DFT results

compound; symmetry; case; method; remark; result
Y₂RuO₆; P-1; -; r²SCAN; -; ΔE_f -2.60 eV/atom
PuO(CO3); P63/mmc; -; r²SCAN+U; -; max. atomic-sphere spin moment m_s 3.47 Bohr magnetons
double perovskite Sr₂NdSbO₆; -; at 600 K; r²SCAN; -; "upper cut-off frequency enclosing 50% of the integrated spectral thermal conductivity κ(ω) for 100 nm grains 61 cm^-1; upper cut-off frequency enclosing 90% of the integrated spectral thermal conductivity κ(ω) for 100 nm grains 339 cm^-1"
LaRuOsSi₂; I-4m2; -; HSE; -; bulk modulus 136 GPa
In(NH₃)(NH₂)F₂; P2₁/c; -; HSE; -; calculated E_g 5.32 eV
Bi2O3; P21; -; a learned potential, harmonic, on a structure that the potential relaxed and DFT didn't; -; "lowest zone-center optical phonon frequency (MLIP, imaginary shown as negative) 26 cm^-1; ω_max(Γ) (MLIP, no LO-TO splitting) 583 cm^-1; lowest vibrational wavenumber among modes that double the unit cell (machine-learned force field, negative when imaginary) -36 cm^-1; frequency of the most unstable phonon mode with a machine-learned interatomic potential (negative, or 0 if all modes are stable) -36 cm^-1; MLIP maximum phonon frequency 650 cm^-1"
Sr₂P₂O₇ (strontium diphosphate); C2/m; -; DFT-LDA; doubtful; orientationally averaged effective hole mass (harmonic average) 2.634 mₑ
Ir₃Si₄(100)/SrHfO₃(010) interface, fit 2; -; -; r²SCAN+rVV10 with HSE06 band edges; this method failed a lab check: a barrier's change between two metals on one substrate; "Schottky barrier Φ_n 1.90 eV; Schottky barrier Φ_p 3.84 eV"
Li₂Mo₃S₄; P1; -; r²SCANh; -; net magnetic moment μ 0.00 μB per atom
Au₂AgCu; Cmmm; -; GGA-PBEsol; -; "density 15.04 g/cm3; mean nearest-neighbor separation 2.795 Å; cell length a 5.591 Å; lattice parameter b 7.837 Å; c-axis lattice parameter 2.849 Å; average distance from the Cu site to its 12 nearest neighbors 2.805 Å"
AgGaNb2S5; P3m1; -; r²SCAN+rVV10; -; "density 5.04 g/cm3; energy above the convex hull of competing phases 47 meV/atom; cohesion energy 4.89 eV/atom; total density of states (TDOS) at E_F 0.29 per eV per atom"
SrMn₂SiAs; I4mm; (001) slab; r²SCAN; -; surface energy σ 0.84 J/m²
Rb₂VF₅; P4/mmm; -; r²SCAN+U; -; "energy above the ground-state hull 0.0 meV/atom; density 3.46 g/cm3"
Y₂In₃; Cmce; -; r²SCAN; -; "ε″ (interband, 3 eV) 12; ε″ (interband, 5 eV) 8.3"
NaGaS₂; I-42d; -; r²SCANh; -; "calculated lowest direct bandgap 3.92 eV; calculated band-gap energy (incl. SOC) 3.92 eV; density 2.86 g/cm3; energy above the convex hull of competing phases -34 meV/atom"
Cs₃BP₂; C2/c; CB electrons; HSE06 + SOC; -; "largest ratio of power factor to scattering time at room temperature 11 ×10¹⁰ W/(m K² s); largest ratio of power factor to scattering time at 600 K 28 ×10¹⁰ W/(m K² s); largest ratio of power factor to scattering time at 900 K 37 ×10¹⁰ W/(m K² s)"
Tl₂UPuO₆; Fm-3m; -; r²SCAN; -; "abs(m_spin) on Pu (SOC) 3.36 Bohr magnetons; net μ_spin (SOC) 3.82 μB per formula unit"
CoSc₂VN₄; P2₁/c; -; r²SCAN+rVV10; -; "density 5.47 g/cm3; energy above the convex hull of competing phases 82 meV/atom; cohesion energy 6.10 eV/atom; total density of states (TDOS) at E_F 0.02 per eV per atom"
Pb₂CdSnTe₄; R3m; -0.5% uniaxial strain along [0001]; r²SCAN; -; cell volume per atom 32.4 A^3/atom
amorphous In₆S₂₇Se₆₇; -; -; r²SCAN+rVV10; "a learned potential made the glass; its conductivities tend to be high"; "Cahill-Pohl lower limit to the thermal conductivity at room temperature 0.25 W/mK; Cahill–Pohl κ_min(T → ∞) 0.25 W/mK; speed of sound (longitudinal) 2.11 km s⁻¹; shear wave speed 1.12 km s⁻¹"
Sm₃MnAlS₇; P6₃; at 300 K; r²SCAN; -; "phononic part of the thermal conductivity for heat flow along the crystallographic a axis 1.6 W/mK; b-axis lattice thermal conductivity 1.6 W/mK; c-axis lattice thermal conductivity 2.4 W/mK"
Lu₂WO₆; P2/c; substitutional chlorine on the oxygen site, site 4g at 0.35 0.03 0.07; r²SCAN with HSE06 band edges; further charges may be stable; ε(+1/0) − E_v 3.85 eV
CaCuBi₂; P4/nmm; -; optPBE-vdW; doubtful; near-Fermi-level density of states (DOS, window half-width ≈ 0.4 eV) 0.454 states/eV per atom
SnGe₂O₆; C2/c; -; r²SCAN; -; calculated E_g 3.06 eV
Fe₅Co₆Si; Immm; u: 5.6, j: 0.1, double counting: fixed, bands: pbesol, kelvin: 600; PBEsol+DMFT at 600 K with U = 5.6 eV, J = 0.1 eV and a fixed double counting; -; share of the density of states projected onto magnetic ions at the poorer gap edge in dynamical mean-field theory (0 if there is no gap or a wide band sets it) 0.00 %
SrLa₅F₁₇; Cm; -; r²SCAN; -; "average atomic basin volume of strontium from Bader analysis 16.4 Å³; average atomic basin volume of lanthanum from Bader analysis 17.2 Å³; average atomic basin volume of fluorine from Bader analysis 13.3 Å³"
MoZrTi2O8; P422; -; GGA-PBEsol; -; cell volume per atom 10.0 A^3/atom
orthorhombic Y2TiO5; Pnma; -; r²SCAN; -; "energy above the ground-state hull 0.0 meV/atom; cohesion energy 7.13 eV/atom; density 4.74 g/cm3"
CaPd₂GeSi; I4mm; -; r²SCAN; -; "shear elastic modulus 39.7 GPa; modulus of elasticity in tension 106 GPa; Poisson's ratio (μ) 0.33; density 6.52 g/cm3; bulk modulus B 105 GPa; A^U 0.33"
Rb₂ThIrO₆; Fm-3m; -; HSE; -; ΔE_f -1.89 eV/atom
TlAgMn2Br8; P-3; -; r²SCAN+U+rVV10; -; "local magnetic moment on Ag -0.37 Bohr magnetons; local magnetic moment on Mn 4.26 Bohr magnetons"
Ge3AsP; C2/m; (001) surface; r²SCAN; -; surface energy σ 0.56 J/m²